Ce2Rh2In (P4/mbm); r2SCAN; shear modulus 29.1 GPa; Young's modulus E 79 GPa